Computed values

compound; symmetry; system; functional; remark; result
tetragonal BaSr3Bi2O; I4mm; (107) face, terminated by a half layer of Sr over Bi; r²SCAN+rVV10; -; "mean surface energy 0.79 J/m²; mean tensile surface stress averaged over directions 0.1 N/m"
rhombohedral Li2Cu3SbO8; R-3; -; DFT (r2SCAN); -; "mean Bader charge (Li) 0.92 e; mean Bader charge (Cu) 1.34 e; mean Bader charge (Sb) 3.03 e; mean Bader charge (O) -1.11 e"
Sc8Ge3SeS4; R-3m; -; DFT (r2SCAN); -; "unscreened plasma energy of free electrons 3.68 eV; lowest plasmon 18.02 eV; sunlight absorbed by an opaque piece 57 %; daylight through a 10 nm film 35 %; width of hyperbolic range 0.00 eV; mean interband ε2 from 800 to 2500 nm 9.7"
trigonal MnCoGe; P3m1; -; DFT (r2SCAN); -; energy of formation -0.18 eV/atom
tetragonal Pb4SbAsBr2; I-4m2; biaxial ε∥ = +3%, (001) plane; DFT (r2SCAN); -; strain normal to the (001) plane -1.314 %
monoclinic SrSn3Se4; Pm; hole carriers; HSE06+SOC; -; "highest power factor over relaxation time (300 K) 4.2 ×10¹⁰ W/(m K² s); highest power factor over relaxation time (600 K) 14 ×10¹⁰ W/(m K² s); highest power factor over relaxation time (900 K) 27 ×10¹⁰ W/(m K² s)"
CoTiS2; Pnma; -; DFT (r2SCAN); -; "quadrupole coupling size (Ti) 27.4 MHz; highest NQR line (Ti) 5.75 MHz"
orthorhombic MgCo6As2P2; Amm2; -; DFT (r2SCAN); -; states at the Fermi level 0.43 per eV per atom
tetragonal Pd2B; I4/mcm; lattice parameters set to Co2B values; DFT (PBEsol); -; "elastic constant C33 1238 GPa; elastic constant C44 147.7 GPa; Poisson's ratio (Hill average) 0.401; longitudinal speed of sound in a polycrystal 8.986 km/s; transverse speed of sound in a polycrystal 3.661 km/s; elastic Debye temperature 607.4 K"
aluminum-oxygen glass (40 at.% Al and 60 at.% O); -; Sc_Al center, average over sites; DFT (r2SCAN); "the same calculation in HSE06 failed its lab check; a learned potential made the glass"; "transition level above valence band (+1/0) -0.11 eV; transition level above valence band (0/-1) 4.69 eV"
matlockite-type CaHCl; -; -; DFT (r2SCAN); -; "electronic permittivity 3.55; ionic permittivity 6.22; refractive index 1.88; birefringence 0.009; reflectance below the gap 0.094; electronic polarisability 5.49 Å³ per formula unit"
NiCo2S4; Fd-3m; -; DFT (r2SCAN); -; "states at the Fermi level per eV per atom of its element (Ni 3d) 0.77; states at the Fermi level per eV per atom of its element (Co 3d) 0.44; states at the Fermi level per eV per atom of its element (S 3p) 0.29"
tetragonal CaAgZnSi2; I-4m2; biaxial ε∥ = -1.5%, (001) plane; hybrid DFT (HSE06); -; lowest optical phonon at the zone centre (negative if imaginary) 102.2 cm⁻¹
Ni3Si4; R-3m; (10-14) surface, no spin; DFT (r2SCAN); -; surface energy 1.39 J/m2
V2Rh9Zn; P4/mmm; -; DFT (r2SCAN); -; "reflectance (450 nm) 74 %; reflectance (550 nm) 77 %; reflectance (633 nm) 76 %; reflectance (650 nm) 75 %"
rhombohedral Mg3N6Te2; R-3; -; r²SCAN+rVV10; -; net moment 0.00 μB/atom
monoclinic Sr4PdAg2; C2/m; -; DFT (r2SCAN); -; "mean Bader charge (Sr) 1.17 e; mean Bader charge (Pd) -2.08 e; mean Bader charge (Ag) -1.29 e"
orthorhombic YVS3; Pnma; -; DFT (r2SCAN); -; magnetisation 0.24 T
tetragonal ScZr2AgN; P4/mmm; -; DFT (r2SCAN); -; "nearest neighbours (Sc–N) 2.20 Å; nearest neighbours (Zr–N) 2.23 Å; nearest neighbours (Zr–Ag) 3.14 Å"
HfZrO4; P21; N on O's site, site 2a at 0.43 0.14 0.37; hybrid DFT (HSE06); further charges may be stable; "transition level above valence band (+3/+1) 1.68 eV; transition level below conduction band (+3/+1) 4.06 eV; transition level above valence band (+1/0) 1.98 eV; transition level below conduction band (+1/0) 3.76 eV; transition level above valence band (0/-1) 2.18 eV; transition level below conduction band (0/-1) 3.56 eV"
ScPd2Ga/N-terminated diamond (001) interface; -; -; DFT (r2SCAN); -; interface energy 3.03 J/m²
cubic TiPdPb; F-43m; -; DFT (r2SCAN); -; calculated band gap 0.44 eV
orthorhombic Mn3Pd5; Cmmm; -; DFT (r2SCAN); -; "log moment slope with log volume 0.35; hydrostatic bulk modulus 149 GPa"
pyrochlore Nd2Pt2O7; -; -; r²SCAN+SOC; "The undoped crystal's own electrons and holes change the coefficient by 10 μV/K or more up to 10¹⁸ per cm³ at 900 K, and the second set's often at heavier doping and lower temperature too. Those values hang on the gap, and on giving electrons and holes the same relaxation time. r2SCAN usually makes a gap too narrow. In the DFT code and without spin-orbit coupling, HSE06 gives these bands a gap of 2.67 eV; The holes are so heavy that they may hop rather than move in bands, which the calculation assumes"; undoped Seebeck coefficient (900 K) -617 μV/K
YIr2P2; P4/nmm; (100) surface, 8.2 Å film; hybrid DFT (HSE06); -; work function 4.26 eV
tetragonal ordered Ga0.75Al0.25; I4/mmm; -; DFT (r2SCAN); -; "plasma frequency 12.34 eV; rms Fermi velocity 16.7 ×10⁵ m/s; resistivity times mean free path 5.60 ×10⁻¹⁶ Ω m²; lowest plasma frequency 11.83 eV; highest plasma frequency 13.30 eV; resistivity times mean free path along best axis 4.98 ×10⁻¹⁶ Ω m²"
β-Si3N4; P63/m; Si vacancy; hybrid DFT (HSE06); "v_Si(-4) may not be converged; v_Si can rearrange into a lower defect"; "transition level above valence band (-3/-4) 3.39 eV; transition level below conduction band (-3/-4) 2.39 eV"
FeNi2Pt3; Cmmm; -; DFT (r2SCAN); -; states at the Fermi level 0.74 per eV per atom
trigonal CsLiPuBr6; P-31c; -; r²SCAN+rVV10; -; energy of formation -1.73 eV/atom
CaSn2; Cmmm; -; DFT (r2SCAN); -; "nearest neighbours (Ca–Sn) 3.24 Å; nearest neighbours (Sn–Sn) 3.24 Å"
Na2BiSbS4; P2/m; -; DFT (r2SCAN); -; "mean Bader basin volume (Na) 9.5 Å³; mean Bader basin volume (Bi) 21.5 Å³; mean Bader basin volume (Sb) 20.3 Å³; mean Bader basin volume (S) 31.5 Å³"
tetragonal BaPdAuAl2; P4/nmm; -; DFT (r2SCAN); -; "colour CIELAB (L*) 84; colour CIELAB (a*) 1; colour CIELAB (b*) 4; colour CIELAB (C*) 5"